Formula; Space group; Functional; Result; experiment
Ba3 Ca1 O9 Ti1 W1; #186; r2SCAN shifted to the HSE06 gap; "refractive index in the long-wavelength limit 2.03; high-frequency dielectric constant 4.11; real refractive index (589 nm) 2.08; long-wavelength Δn 0.031; birefringence at 589 nm 0.033; Vd 30"; -
Er1 O2 Rb1; #166; r2SCAN shifted to the HSE06 gap; "refractive index in the long-wavelength limit 1.82; high-frequency dielectric constant 3.32; real refractive index (589 nm) 1.85; long-wavelength Δn 0.057; birefringence at 589 nm 0.060; Vd 44"; -
K1 Mn1 O4 P1; #2; r2SCAN+U shifted to the HSE06 gap; "refractive index in the long-wavelength limit 1.59; high-frequency dielectric constant 2.52; real refractive index (589 nm) 1.60; long-wavelength Δn 0.007; birefringence at 589 nm 0.008; Vd 62"; -
Ag2 O4 Se1; #121; r2SCAN shifted to the HSE06 gap; "refractive index in the long-wavelength limit 1.87; high-frequency dielectric constant 3.51; real refractive index (589 nm) 1.92; long-wavelength Δn 0.024; birefringence at 589 nm 0.034; photon energy hν at the 1 per micron onset of direct absorption 3.11 eV"; -
Eu1 Ga1 O12 Rb2 Si4; #15; r2SCAN shifted to the HSE06 gap; "refractive index in the long-wavelength limit 1.54; high-frequency dielectric constant 2.38; real refractive index (589 nm) 1.55; long-wavelength Δn 0.032; birefringence at 589 nm 0.038; Vd 60"; -
PbFCl-type LaOCl; -; r2SCAN shifted to the HSE06 gap; "refractive index in the long-wavelength limit 1.96; high-frequency dielectric constant 3.85; real refractive index (589 nm) 1.99; long-wavelength Δn 0.029; birefringence at 589 nm 0.030; Vd 44"; -
O5 Sr3 Ti1; #140; r2SCAN shifted to the HSE06 gap; "refractive index in the long-wavelength limit 1.89; high-frequency dielectric constant 3.58; real refractive index (589 nm) 1.93; long-wavelength Δn 0.037; birefringence at 589 nm 0.041; Vd 38"; -
Ge1 Se1; #63; r2SCAN+rVV10 shifted to the HSE06 gap; "refractive index in the long-wavelength limit 4.99; high-frequency dielectric constant 24.9; real refractive index (589 nm) 7.22; long-wavelength Δn 2.176; birefringence at 589 nm 4.697; photon energy hν at the 1 per micron onset of direct absorption 1.18 eV"; Ge1 Se1 (Pnma): refractive index = 4.25 (at 589 nm)
H26 Mg7 Sr6; #12; r2SCAN shifted to the HSE06 gap; "refractive index in the long-wavelength limit 1.93; high-frequency dielectric constant 3.74; real refractive index (589 nm) 2.00; long-wavelength Δn 0.013; birefringence at 589 nm 0.015; Vd 20"; -
As4 Ca3; #43; r2SCAN+rVV10 shifted to the HSE06 gap; "refractive index in the long-wavelength limit 3.43; high-frequency dielectric constant 11.8; real refractive index (589 nm) 3.89; long-wavelength Δn 0.587; birefringence at 589 nm 1.325; photon energy hν at the 1 per micron onset of direct absorption 1.40 eV"; -
Cl2 F4 Hf1 K2; #12; r2SCAN shifted to the HSE06 gap; "refractive index in the long-wavelength limit 1.56; high-frequency dielectric constant 2.42; real refractive index (589 nm) 1.57; long-wavelength Δn 0.080; birefringence at 589 nm 0.087; Vd 59"; -
Ca4 Ge1 I4; #12; r2SCAN+rVV10 shifted to the HSE06 gap; "refractive index in the long-wavelength limit 2.43; high-frequency dielectric constant 5.88; real refractive index (589 nm) 2.91; long-wavelength Δn 0.084; birefringence at 589 nm 0.074; photon energy hν at the 1 per micron onset of direct absorption 1.24 eV"; -
Fe1 Na1 S3 Ti1; #11; r2SCAN shifted to the HSE06 gap; "refractive index in the long-wavelength limit 3.03; high-frequency dielectric constant 9.19; real refractive index (589 nm) 3.51; long-wavelength Δn 0.839; birefringence at 589 nm 1.515; photon energy hν at the 1 per micron onset of direct absorption 1.06 eV"; -
Ca1 Mg6 Mn1 O8; #123; r2SCAN+U shifted to the HSE06 gap; "refractive index in the long-wavelength limit 1.78; high-frequency dielectric constant 3.17; real refractive index (589 nm) 1.81; long-wavelength Δn 0.013; birefringence at 589 nm 0.015; Vd 46"; -
Ac4 N2 Se1 Te2; #12; r2SCAN+rVV10 shifted to the HSE06 gap; "refractive index in the long-wavelength limit 2.63; high-frequency dielectric constant 6.90; real refractive index (589 nm) 2.98; long-wavelength Δn 0.069; birefringence at 589 nm 0.259; photon energy hν at the 1 per micron onset of direct absorption 1.99 eV"; -
Ac1 Li1 O5 U1; #15; r2SCAN shifted to the HSE06 gap; "refractive index in the long-wavelength limit 1.98; high-frequency dielectric constant 3.91; real refractive index (589 nm) 2.02; long-wavelength Δn 0.130; birefringence at 589 nm 0.135; Vd 31"; -
C16H6N4O4; #4; r2SCAN+rVV10 shifted to the HSE06 gap; "refractive index in the long-wavelength limit 2.11; high-frequency dielectric constant 4.46; real refractive index (589 nm) 2.81; long-wavelength Δn 0.757; birefringence at 589 nm 1.704; photon energy hν at the 1 per micron onset of direct absorption 2.09 eV"; -
Cl1 H2 S1 Tl1; #51; r2SCAN shifted to the HSE06 gap with spin–orbit coupling; "refractive index in the long-wavelength limit 1.94; high-frequency dielectric constant 3.77; real refractive index (589 nm) 2.02; long-wavelength Δn 0.052; birefringence at 589 nm 0.078; Vd 15"; -
F8 Rb2 Ti1; #12; r2SCAN shifted to the HSE06 gap; "refractive index in the long-wavelength limit 1.45; high-frequency dielectric constant 2.09; real refractive index (589 nm) 1.46; long-wavelength Δn 0.075; birefringence at 589 nm 0.080; Vd 56"; -
C16H8F6O6S2; #2; r2SCAN+rVV10 shifted to the HSE06 gap; "refractive index in the long-wavelength limit 1.81; high-frequency dielectric constant 3.27; real refractive index (589 nm) 1.93; long-wavelength Δn 0.514; birefringence at 589 nm 0.667; photon energy hν at the 1 per micron onset of direct absorption 2.54 eV"; -
H1 K3 O8 Se2; #15; r2SCAN shifted to the HSE06 gap; "refractive index in the long-wavelength limit 1.61; high-frequency dielectric constant 2.59; real refractive index (589 nm) 1.62; long-wavelength Δn 0.055; birefringence at 589 nm 0.057; Vd 59"; -
Ba1 O5 Pd1 Pr2; #127; r2SCAN shifted to the HSE06 gap; "refractive index in the long-wavelength limit 2.16; high-frequency dielectric constant 4.65; real refractive index (589 nm) 2.21; long-wavelength Δn 0.050; birefringence at 589 nm 0.061; Vd 28"; -
CeMnI6; P-31m; r2SCAN+U+rVV10 shifted to the HSE06 gap; "refractive index in the long-wavelength limit 2.31; high-frequency dielectric constant 5.33; real refractive index (589 nm) 2.34; long-wavelength Δn 0.173; birefringence at 589 nm 0.678; photon energy hν at the 1 per micron onset of direct absorption 1.72 eV"; -
Hg1 Ni1 Pa1 Se3; #2; r2SCAN+rVV10 shifted to the HSE06 gap; "refractive index in the long-wavelength limit 3.21; high-frequency dielectric constant 10.3; real refractive index (589 nm) 3.02; long-wavelength Δn 0.678; birefringence at 589 nm 0.576; photon energy hν at the 1 per micron onset of direct absorption 1.22 eV"; -
Li3MnO2F2; Cmmm; r2SCAN+U shifted to the HSE06 gap; "refractive index in the long-wavelength limit 1.72; high-frequency dielectric constant 2.97; real refractive index (589 nm) 1.75; long-wavelength Δn 0.291; birefringence at 589 nm 0.323; Vd 36"; -
Ca1 F9 K3 Mg2; #164; r2SCAN shifted to the HSE06 gap; "refractive index in the long-wavelength limit 1.41; high-frequency dielectric constant 1.99; real refractive index (589 nm) 1.42; long-wavelength Δn 0.002; birefringence at 589 nm 0.002; Vd 120"; -
C1 Li1 O7 P1 Ti1; #4; r2SCAN shifted to the HSE06 gap; "refractive index in the long-wavelength limit 1.68; high-frequency dielectric constant 2.82; real refractive index (589 nm) 1.71; long-wavelength Δn 0.047; birefringence at 589 nm 0.051; Vd 28"; -
Cm6WO12; #148; r2SCAN shifted to the HSE06 gap; "refractive index in the long-wavelength limit 2.17; high-frequency dielectric constant 4.72; real refractive index (589 nm) 2.24; long-wavelength Δn 0.033; birefringence at 589 nm 0.032; Vd 23"; -
Be1 Br3 Tl1; #12; r2SCAN shifted to the HSE06 gap with spin–orbit coupling; "refractive index in the long-wavelength limit 2.02; high-frequency dielectric constant 4.07; real refractive index (589 nm) 2.08; long-wavelength Δn 0.039; birefringence at 589 nm 0.043; Vd 22"; -
B2 Ba2 O6 Sr1; #12; r2SCAN shifted to the HSE06 gap; "refractive index in the long-wavelength limit 1.75; high-frequency dielectric constant 3.07; real refractive index (589 nm) 1.77; long-wavelength Δn 0.073; birefringence at 589 nm 0.077; Vd 55"; -
Er1 K2 Sb1 Te4; #10; r2SCAN+rVV10 shifted to the HSE06 gap; "refractive index in the long-wavelength limit 3.01; high-frequency dielectric constant 9.05; real refractive index (589 nm) 3.97; long-wavelength Δn 0.407; birefringence at 589 nm 1.200; photon energy hν at the 1 per micron onset of direct absorption 1.92 eV"; -
NaSc(CN2)2; Pbcn; r2SCAN shifted to the HSE06 gap; "refractive index in the long-wavelength limit 1.98; high-frequency dielectric constant 3.92; real refractive index (589 nm) 2.05; long-wavelength Δn 0.667; birefringence at 589 nm 0.735; Vd 20"; -